Calculated properties

| Crystal | Space group | Method | Result |
|---|---|---|---|
| B2 NiAl | Pm-3m | vdW-DF3-opt2 | unit cell volume 23.78 Å³; number of atoms in the cell 2; volume per atom 11.89 Å³ |
| hexagonal CaNiSi₂ | P6₃/mmc, #194 | DFT (PBEsol) | unit cell volume (Z = 2) 134.6 Å³ |
| orthorhombic CsMoO₂F₃ | Imma, #74 | DFT (r2SCAN) | unit cell volume (28 atoms) 513.5 Å³ |
| AgCd(NO2)3 | R3 | DFT (r2SCAN) | unit cell volume (hexagonal axes) 650.4 Å³; number of formula units Z 3; volume per atom 19.71 Å³ |